Computed values

Bi7AlV24O72 [C2]
functional: r2SCAN meta-GGA
unit-cell volume (Z = 2): 3070 Å³
volume per atom: 14.76 Å³

ordered GaP0.4As0.6 [R3m, #160]
functional: GGA-PBEsol
unit-cell volume (hexagonal axes, 30 atoms): 648.2 Å³
volume per atom: 21.61 Å³

CaMgCu2P2 [P-3m1]
functional: r2SCAN meta-GGA
unit-cell volume (6 atoms): 100.1 Å³

Ni2Ge [P63/mmc]
functional: GGA-PBEsol
unit-cell volume: 68.79 Å³
number of atoms in the cell: 6

Mg2CdZnSe4 [I-42m]
functional: r2SCAN+rVV10
unit-cell volume: 409.6 Å³
number of atoms in the cell: 16
volume per atom: 25.60 Å³

InSc2BN4 [Cm, #8]
functional: SevenNet-0 (machine-learned potential)
unit-cell volume (Z = 2): 231.2 Å³

CdI2-type rhodium ditelluride
functional: vdW-DF-cx
unit-cell volume (3 atoms): 70.77 Å³

Ag2AlBO4 [I-4, #82]
functional: r2SCAN meta-GGA
unit-cell volume: 174.0 Å³
number of formula units Z: 2

SbTeSe4 [P2/m, #10]
functional: DFT-LDA
unit-cell volume (Z = 1): 149.6 Å³
volume per atom: 24.93 Å³

MgZnF4 [Cmmm]
functional: GGA-PBE
unit-cell volume: 141.3 Å³
number of formula units Z: 2
volume per atom: 11.77 Å³

Mg2Ni2RhZn5 [P4/mbm, #127]
functional: r2SCAN meta-GGA
unit-cell volume (20 atoms): 281.8 Å³

cubic germanium(II) telluride
functional: GGA-PBE
unit-cell volume (8 atoms): 217.3 Å³
volume per atom: 27.17 Å³